formula	symmetry	functional	remark	result	lab value
RuO2	P42/mnm	r2SCAN meta-GGA	-	molar heat capacity at constant volume at 50 K 3.9 J/(mol K); molar heat capacity at constant volume at 100 K 16.2 J/(mol K); molar heat capacity at constant volume at 200 K 39.9 J/(mol K); molar heat capacity at constant volume at 298 K 54.0 J/(mol K); molar heat capacity at constant volume at 600 K 68.4 J/(mol K); molar heat capacity at constant volume at 1000 K 72.3 J/(mol K)	heat capacity = 56.5 J/(mol K) (298 K)
Y2MgRh5Si2	#127	r2SCAN meta-GGA	-	energy above hull (E_hull) 2 meV per atom; cohesive energy per atom 5.63 eV/atom; N(E_F) 0.23 per eV per atom; bare Sommerfeld coefficient 5.3 mJ/(mol K²); density 7.79 g/cc	-
Ho5In3	I4/mcm	r2SCAN meta-GGA	-	energy above hull (E_hull) 0.0 meV per atom; N(E_F) 0.68 per eV per atom; bare Sommerfeld coefficient 12.72 mJ/(mol K²); density 8.83 g/cc	-
NaTi3N4	#166	r²SCAN, quasi-harmonic to first order, at constant pressure, with the electrons' part, if any	-	r2SCAN isobaric heat capacity at 300 K 156.8 J/(mol K)	-
CuAlSe2	#160	r2SCAN meta-GGA	-	energy above hull (E_hull) 99 meV per atom; cohesive energy per atom 3.79 eV/atom; N(E_F) 0.04 per eV per atom; bare Sommerfeld coefficient 0.40 mJ/(mol K²); density 4.72 g/cc	CuAlSe2 (chalcopyrite, I-42d): density = 4.7 g/cm³
SrLaMg2Ni	#123	r2SCAN meta-GGA	-	energy above hull (E_hull) 44 meV per atom; cohesive energy per atom 2.89 eV/atom; N(E_F) 0.48 per eV per atom; bare Sommerfeld coefficient 5.65 mJ/(mol K²); density 3.90 g/cc	-
DyIr3B2	#191	r2SCAN meta-GGA	4f levels left out	energy above hull (E_hull) 5 meV per atom; N(E_F) 0.28 per eV per atom; bare Sommerfeld coefficient 3.96 mJ/(mol K²); density 15.8 g/cc; formation energy E_f calculated with spin–orbit coupling (SOC) -0.751 eV/atom	-
Mg4ZnSe5	#160	r²SCAN, harmonic	-	harmonic vibrational entropy at 298 K from r2SCAN 331 J/(mol K); max. phonon frequency at q = 0 (r2SCAN, without NAC) 335 cm-1; frequency of the leading phonon instability in r²SCAN (negative, 0 if no mode is unstable) 0 cm-1; frequency of the lowest-lying optic mode at the Brillouin-zone centre (r²SCAN, imaginary taken as negative) 34 cm-1; mode-averaged phonon frequency ω_avg from the r2SCAN meta-GGA 184 cm-1; vibrational zero-point energy at the r²SCAN level 34.2 meV per atom	-